Calculated properties

NiAl in contact with c-BN(110) / r2SCAN with HSE06 band edges (remark: this method failed its lab check) / electron Schottky barrier: 2.78 eV / hole Schottky barrier: 3.01 eV
Fe$_4$N(110)/GeSe(001) / r2SCAN+rVV10 with HSE06 band edges (remark: this method failed a lab check: a barrier's change between two metals on one substrate) / electron Schottky barrier: 0.87 eV / hole Schottky barrier: 0.47 eV
Al(111)/BeSiN$_2$(010) / r2SCAN+rVV10 with HSE06 band edges (remark: this method failed a lab check: a barrier's change between two metals on one substrate) / electron Schottky barrier: 2.78 eV / hole Schottky barrier: 3.73 eV
Ru(0001)/baddeleyite-type ZrO$_2$(001) / r2SCAN+rVV10 with HSE06 band edges / electron Schottky barrier: 1.55 eV
P41212 Ti5Si4(100) on F-43m BAs(111)B, fit 3 / r2SCAN+rVV10 with HSE06 band edges (remark: this method failed a lab check: a barrier's change between two metals on one substrate) / electron Schottky barrier: 1.29 eV / hole Schottky barrier: 0.467 eV
Cmcm YGe(001) on Pmc21 InGaN2(010) [wurtzite (10-10)] / r2SCAN+rVV10 with HSE06 band edges (remark: this method failed a lab check: a barrier's change between two metals on one substrate) / electron Schottky barrier: -0.17 eV / hole Schottky barrier: 1.77 eV
Nb$_2$C(100)/AgScSe$_2$(10$\bar{1}$2) / r2SCAN+rVV10 with HSE06 band edges (remark: this method failed a lab check: a barrier's change between two metals on one substrate) / electron Schottky barrier: 0.44 eV / hole Schottky barrier: 0.92 eV
Be(0001)/MgF$_2$(100) / r2SCAN+rVV10 with HSE06 band edges (remark: this method failed a lab check: a barrier's change between two metals on one substrate) / electron Schottky barrier: 2.73 eV / hole Schottky barrier: 6.90 eV
monoclinic MoO$_2$(010)/hexagonal MoTe$_2$(0001) / r2SCAN+rVV10 with HSE06 band edges (remark: this method failed a lab check: a barrier's change between two metals on one substrate) / electron Schottky barrier: 0.988 eV / hole Schottky barrier: 0.220 eV
Ni$_2$Si(001)/TiO$_2$(100) [P4$_2$/mnm] / r2SCAN+rVV10 with HSE06 band edges (remark: this method failed a lab check: a barrier's change between two metals on one substrate) / electron Schottky barrier: 0.47 eV / hole Schottky barrier: 2.90 eV
Y$_5$Si$_3$ in contact with 6H-SiC(000$\bar{1}$) / r2SCAN with HSE06 band edges (remark: this method failed its lab check) / electron Schottky barrier: 2.38 eV / hole Schottky barrier: 0.53 eV
YSb(100)/ZnF$_2$(100) / r2SCAN+rVV10 with HSE06 band edges (remark: this method failed a lab check: a barrier's change between two metals on one substrate) / electron Schottky barrier: 0.47 eV / hole Schottky barrier: 5.68 eV
Fe(111)/TlErS$_2$(0001) / r2SCAN+rVV10 with HSE06 band edges (remark: this method failed a lab check: a barrier's change between two metals on one substrate; 4f levels left out) / electron Schottky barrier: 0.52 eV / hole Schottky barrier: 1.29 eV
TiAl(101)/CaTiO$_3$(001) / r2SCAN+rVV10 with HSE06 band edges / electron Schottky barrier: -0.05 eV
Ag(111)/t-HfO$_2$(100), coincidence cell 4 / r2SCAN+rVV10 with HSE06 band edges (remark: this method failed a lab check: a barrier's change between two metals on one substrate) / electron Schottky barrier: 2.74 eV / hole Schottky barrier: 3.57 eV
Cmcm Pd3S(001) on Fdd2 Au2O3(110) / r2SCAN+rVV10 with HSE06 band edges (remark: this method failed a lab check: a barrier's change between two metals on one substrate) / electron Schottky barrier: 1.38 eV / hole Schottky barrier: 1.12 eV
PdSb$_2$(111)/Mg$_2$Sn(111) / r2SCAN+rVV10 with HSE06 band edges (remark: this method failed a lab check: a barrier's change between two metals on one substrate) / electron Schottky barrier: 0.22 eV / hole Schottky barrier: -0.18 eV
Al(001) on ZnAl2O4(001) (spinel structure) / r2SCAN+rVV10 with HSE06 band edges / electron Schottky barrier: 1.23 eV
Ga in place of Si at the interface of TiSi(111) on Si(001), 1.12×10¹⁴ per cm² / r²SCAN (remark: an idealized interface; this method failed its lab check) / electron barrier height: 0.41 eV / hole Schottky barrier height: 0.37 eV
Pm-3m LuMg(110) on Pnma YAlO3(100) / r2SCAN+rVV10 with HSE06 band edges (remark: this method failed a lab check: a barrier's change between two metals on one substrate) / electron Schottky barrier: 2.17 eV / hole Schottky barrier: 5.19 eV
Ti$_2$AlC(0001)/SrHBr(001) / r2SCAN+rVV10 with HSE06 band edges (remark: this method failed a lab check: a barrier's change between two metals on one substrate) / electron Schottky barrier: 0.693 eV / hole Schottky barrier: 4.08 eV
P213 RhSi(100) on Fm-3m LaP(100) / r2SCAN+rVV10 with HSE06 band edges (remark: this method failed a lab check: a barrier's change between two metals on one substrate) / electron Schottky barrier: -0.30 eV / hole Schottky barrier: 0.37 eV
YC2 on diamond(110) / r2SCAN with HSE06 band edges (remark: this method failed its lab check) / electron Schottky barrier: 4.14 eV / hole Schottky barrier: 1.16 eV
amorphous Al0.9Y0.1O0.91N0.39 on GaN / r2SCAN with hybrid band edges (remark: a learned potential made the glass; this method failed a lab check: barrier for electrons) / conduction band offset (Al$_{0.9}$Y$_{0.1}$O$_{0.91}$N$_{0.39}$ minus GaN): 1.806 eV